{"compound": "P63/mmc Lu(10-11) on P42/mnm SnO2(110)", "method": "r2SCAN+rVV10", "minimum interfacial distance [Å]": 2.09, "interface dipole [eV]": -2.05}
{"compound": "tetragonal copper dialuminide (110)/tetragonal niobium arsenide (001)", "method": "r2SCAN+rVV10", "minimum interfacial distance [Å]": 2.60}
{"compound": "Fm-3m La(100) on I41md NbAs(001)", "method": "r2SCAN+rVV10", "minimum interfacial distance [Å]": 3.19}
{"compound": "α-Ta(100)/rhombohedral gallium oxide (01-12)", "method": "r2SCAN+rVV10", "minimum interfacial distance [Å]": 2.03, "interface dipole [eV]": -0.14}